Simulation summary

[r²SCAN+U shifted to the HSE06 gap] NiZnCs2F6 (R-3m): ordinary refractive index at 589 nm = 1.58, c-axis refractive index at 589 nm = 1.59
[r2SCAN meta-GGA] V3CrMn (Cmcm): mean Bader effective charge Q_B of V = 0.42 e, mean Bader effective charge Q_B of Cr = -0.37 e, mean Bader effective charge Q_B of Mn = -0.89 e
[Boltzmann equation in r²SCAN] orthorhombic W3Y2O12, temperature: 300: mean relative phonon linewidth at 300 K (r2SCAN) = 26.1 %
[r²SCAN+rVV10] Mg2Ge(111) (Fm-3m) on Sb2S3(100) (Pnma): work of separation per unit area = 0.50 J m⁻², minimum interfacial distance = 2.47 Å, dipole-induced potential shift at the interface = -0.91 eV
[r2SCAN meta-GGA] TaNb7Mn16Sn8 (F-43m): total magnetic moment per atom = 1.38 μB per atom
[r²SCAN+rVV10] PtAg2NaBr8 (P2/m): real part of the dielectric function at 633 nm = 5.0, imaginary permittivity ε″ at 633 nm = 2.7
[rVV10] ZrHfS2Se2 (P3m1), Br on the S site (site 3 of 4), on 1 of 12 sublattice sites (remark: doubtful: the moment doesn't fit the electron count, so bands are partly filled on this k-mesh): net μ_spin per cell = 0.582 μB, maximum spin magnetic moment on a single atom = 0.099 μB
[PBEsol+SOC] Sn4Pt3 (R-3m): superconducting transition temperature for μ* = 0.10 = 0.78 K, superconducting transition temperature for μ* = 0.16 = 0.20 K